Calculated properties

| Formula | Space group | Theory | Linear thermal expansion coefficient αc at 300 K calculated with a machine learning interatomic potential [ppm/K] |
|---|---|---|---|
| GdMo2Al4 | I4/mmm | a learned potential, quasi-harmonic to first order, on a structure that the potential relaxed and DFT didn't | 8.3 |